{"formula": "CsSiP2O7F", "sg": "P2_1", "case": "at 300 kelvin", "xc": "r2SCAN meta-GGA", "percentage ratio of third-order to harmonic forces under classical thermal sampling": 12, "100 × τ_4ph⁻¹/τ_total⁻¹ for heat-carrying modes": 16, "Wigner coherence term as a percentage of total κL": 14}